Calculated properties

Ra2ScBiO6 (space group Fm-3m) / r2SCAN / unit cell volume 609.7 Å³ / number of formula units Z 4 / volume per atom 15.24 Å³
Ir2MgZn5 (space group Pmm2) / r2SCAN / unit cell volume 366.0 Å³ / number of formula units Z 3
LaN2Y (space group P4/mmm) / PBE / unit cell volume (Z = 1) 67.22 Å³
BaLaSn2O6 (space group R32) / r²SCAN+rVV10 / unit cell volume (hexagonal axes) 434.1 Å³ / number of formula units Z 3
AuPSn2 (space group R-3m) / r2SCAN / unit cell volume (hexagonal axes) 265.8 Å³ / number of formula units Z 3 / volume per atom 22.15 Å³
Co4Ga9Zr11 (space group Cmmm) / r2SCAN / unit cell volume (48 atoms) 841.0 Å³
O12Tl3U4 (space group P4/mmm) / r2SCAN / unit cell volume 314.6 Å³ / number of formula units Z 1
Br8Na2SrTh (space group P2/m) / r²SCAN+rVV10 / unit cell volume (Z = 1) 411.4 Å³ / volume per atom 34.28 Å³
Cs2KSb (space group F-43m) / HSEsol / unit cell volume (16 atoms) 682.6 Å³
Al7PSb6 (space group I-4m2) / MACE-MPA-0 (machine-learned potential) / unit cell volume (Z = 2) 794.3 Å³
BIn2OTi4 (space group P-3m1) / PET-OMat-S (machine-learned potential) / unit cell volume (8 atoms) 125.1 Å³
LaNi2Ga5 (space group Immm) / r2SCAN / unit cell volume 269.0 Å³ / number of atoms in the cell 16